Computed values

- MnCoN2 [#122]: r2SCAN meta-GGA magnetic Curie temperature 1160 K, molecular-field ordering temperature 1600 K, paramagnetic Curie–Weiss temperature -1510 K, energy span of the magnon dispersion 516 meV
- chalcopyrite silver gallium sulfide [#122], +3% biaxial strain in (110), no Poisson relaxation: r2SCAN meta-GGA elastic strain energy 17.26 meV/atom, average in-plane normal stress (+ tensile, − compressive) 4.003 GPa
- Na6AtBr5 [#12]: r2SCAN+rVV10 per-atom electron population of the occupied At(6p) states 5.7, centroid of the occupied At 6p PDOS (E_VBM = 0) -0.47 eV, per-atom electron population of the occupied Br(4p) states 5.7, centroid of the occupied Br 4p PDOS (E_VBM = 0) -1.57 eV
- zinc oxide, Ga–Sn complex (Ga_Zn–Sn_Zn): PBE0 E_bind for Ga_Zn^{+1} + Sn_Zn^{+2} -> (Ga_Zn-Sn_Zn)^{+3} (> 0 is attractive) -0.81 eV